Computed values

rhombohedral Mg3AuZn8 (R3m, No. 160) was studied in r2SCAN meta-GGA, where its interband part of Im ε(ω) at a photon energy of 0.5 eV equals 101, its interband part of Im ε(ω) at a photon energy of 0.75 eV equals 63, its interband part of Im ε(ω) at a photon energy of 1 eV equals 73, its interband part of Im ε(ω) at a photon energy of 1.25 eV equals 50, its interband part of Im ε(ω) at a photon energy of 1.5 eV equals 53 and its interband part of Im ε(ω) at a photon energy of 2 eV equals 39. A rubidium dopant on a strontium site (Rb_Sr) in cubic Sr2CoTaO6 (Fm-3m, No. 225) (1 out of 8) was studied in r2SCAN meta-GGA (remark: doubtful: the cells may be in different spin or electronic states, so their differences needn't come from the stated change), where its a-axis length equals 7.915 Å, its average distance from the dopant site to its 12 nearest neighbors equals 2.879 Å and its relative variation of the volume per atom equals 5.881 %. Within r²SCAN+rVV10, rhombohedral CdIn4As4S (R3m, No. 160) is found to have a me* of 0.03 m₀. Within r²SCAN+rVV10, triclinic C16H13FO2S (P-1, No. 2) is found to have an E_form of -0.15 eV atom⁻¹. Within r2SCAN meta-GGA, orthorhombic TiIr3Zn2 (Cmmm, No. 65) is found to have an unscreened Drude plasma energy of 4.67 eV, a minimum principal-axis bare plasma energy ħω_p,min of 4.36 eV, a lowest-energy plasmon of 20.08 eV, a solar-weighted absorptance of an optically thick sample of 47 %, a visible light transmittance of a 10 nm film of 20 % and a width of the hyperbolic frequency range of 0.00 eV. Within r²SCANh, orthorhombic CaBe15Se8S8 (Fmm2, No. 42) is found to have a calculated bandgap energy of 3.43 eV. Within r2SCAN meta-GGA, tetragonal Al5NP4 (I-4, No. 82) is found to have an E_form of -0.82 eV atom⁻¹. tetragonal Mn6Ga2C (P4/mmm, No. 123) was studied in DFT (PBEsol), where its mean linear thermal expansion coefficient at room temperature (full QHA, PBEsol) equals 8.8 10⁻⁶/K and its PBEsol share of the thermal expansion from γ > 0 modes offset by γ < 0 modes at room temperature equals 10 %. monoclinic Cs2PbZn2S4 (C2/m, No. 12) was studied in DFT (PBEsol), where its wavenumber of the lowest-lying optical phonon at the Brillouin zone centre (negative if imaginary) equals 44.35 1/cm, its relative permittivity εr (electronic contribution, averaged over directions) equals 5.832 and its n_avg (long-wavelength limit, mean over directions) equals 2.415. Within MACE-MPA-0 (machine-learned potential), trigonal Ti3VC2Ge2 (P3m1, No. 156) is found to have a c44 of 112.6 GPa, a νH of 0.246, a vL (polycrystal) of 7.284 km/s, a transverse sound velocity vt of the polycrystalline aggregate of 4.230 km/s and an elastic Debye temperature θD of 594.3 K. orthorhombic Rh2O3 (001) on top of t-HfO2 (100) was studied in r²SCAN+rVV10 with HSE06 band edges, where its valence-band edge of Rh2O3 above that of HfO2 equals 0.89 eV and its conduction-band edge of Rh2O3 above that of HfO2 equals -2.85 eV. In experiments on TiO2 (phase not stated), the static permittivity is 96 (ceramic). In experiments on TiO2 (rutile, P42/mnm), the electronic permittivity is 7 (single crystal, direction not clearly stated). TiO2-II (Pbcn) was studied in r2SCAN meta-GGA, where its average electronic dielectric constant equals 6.70, its orientationally averaged static dielectric constant ε(0) equals 56.4, its average polar phonon energy equals 95 meV and its average phonon energy ⟨ħω⟩ equals 49 meV. Within r²SCAN+rVV10, monoclinic La4AgTe3 (P2/c, No. 13) is found to have a calculated bandgap energy of 0.00 eV. Within HSE06+SOC, holes in RbBe2F5 (C2) (remark: The holes are so heavy that they may hop rather than move in bands, which the calculation assumes) is found to have a Seebeck coefficient S at T = 600 K and doping concentration 1e+18 cm⁻³ of 880 uV/K, a Seebeck coefficient S at T = 600 K and doping concentration 1e+19 cm⁻³ of 681 uV/K, a Seebeck coefficient S at T = 600 K and doping concentration 1e+20 cm⁻³ of 483 uV/K and a Seebeck coefficient S at T = 600 K and doping concentration 1e+21 cm⁻³ of 286 uV/K. Within r²SCAN+SOC, tetragonal SrLiSF (P4/nmm, No. 129) is found to have a me* of 0.56 m₀. triclinic ordered MgIn1.75Ga0.25 (P-1, No. 2) was studied in r2SCAN meta-GGA, where its unscreened Drude plasma energy equals 6.91 eV, its minimum principal-axis bare plasma energy ħω_p,min equals 6.64 eV, its lowest-energy plasmon equals 11.53 eV, its plasmonic FOM (−Re ε/Im ε) at 633 nm equals 2.0, its solar-weighted absorptance of an optically thick sample equals 12 % and its visible light transmittance of a 10 nm film equals 13 %.